Simulation summary

| crystal | symmetry | system | theory | result | observed |
|---|---|---|---|---|---|
| CsCl-type RhMg | Pm-3m | - | PET-OMAD-S (machine-learned potential) | linear CTE α_avg (300 K) 12.58 10⁻⁶/K; heat-capacity-weighted average of the mode Grüneisen parameters at room temperature 1.780; constant-pressure heat capacity (Cp) at room temperature 46.36 J/(mol K); absolute entropy at 298.15 K 58.54 J/(mol K) | - |
| Au2LaSi2 | I4/mmm | element: Au | PBEsol, harmonic | ω_upper/ω_lower for the first phonon band gap (PBEsol, 1 if none) 1.62; PBEsol zero-point energy 30.1 meV atom⁻¹; harmonic lattice entropy at 298 K from PBEsol phonons 188.0 J/(mol K); average Au vibrational frequency (PBEsol) 75 cm-1; PBEsol average force constant of gold 84 N/m; single-axis r.m.s. vibration amplitude of gold at 0 K calculated with the PBEsol functional 0.0359 Å | - |
| ThS2 (thorium disulfide) | Fm-3m | - | r2SCAN, quasi-harmonic to first order, at constant pressure | constant-pressure heat capacity C_p at room temperature computed with the r2SCAN functional 70.5 J/(mol K) | ThS2 (Pnma): heat capacity = 16.8 cal/(mol K) (298 K, slightly extrapolated from data at 53-279 K, low-temperature calorimetry) |
| Ti3LiN4 | C2/m | - | PBEsol, quasi-harmonic to first order, at constant pressure | C_p at room temperature (PBEsol) 148.0 J/(mol K) | - |
| antifluorite lithium sulfide (Li2S) | Fm-3m | under an applied pressure of 5 GPa | DFT-PBE | frequency of the lowest Γ-point optical mode (negative values denote imaginary frequencies) 379.5 cm-1; linear CTE α_avg (300 K) 14.95 10⁻⁶/K; heat-capacity-weighted average of the mode Grüneisen parameters at room temperature 1.127; constant-pressure heat capacity (Cp) at room temperature 61.02 J/(mol K); absolute entropy at 298.15 K 53.61 J/(mol K) | Li2S (cubic, Fm-3m) at ambient pressure: standard entropy = 63 J/(mol K) |
| NaCl-type thallium(I) bromide (TlBr) | - | - | DFT-PBEsol | linear CTE α_avg (300 K) 33.56 10⁻⁶/K; heat-capacity-weighted average of the mode Grüneisen parameters at room temperature 1.841; constant-pressure heat capacity (Cp) at room temperature 52.30 J/(mol K); absolute entropy at 298.15 K 121.18 J/(mol K) | TlBr (Pm-3m): linear thermal expansion coefficient = 51 10⁻⁶/K (293 to 333 K), Grüneisen parameter = 2.76, heat capacity = 12.07 cal/(mol K) (298.15 K), standard entropy = 120.5 J/(mol K) (298.15 K) |
| NbFeSb (niobium iron antimonide) | F-43m | - | PBEsol, quasi-harmonic to first order, at constant pressure | C_p at room temperature (PBEsol) 69.3 J/(mol K) | - |
| CsYCN2F2 | Pnma | - | a learned potential, harmonic, on a structure that the potential relaxed and DFT didn't | upper-to-lower edge frequency ratio of the lowest phonon band gap (machine-learning potential, 1 if no gap) 1.03; MLIP zero-point energy E_ZPE 70.0 meV atom⁻¹; vibrational entropy at 298 K by a learned potential 211.4 J/(mol K) | - |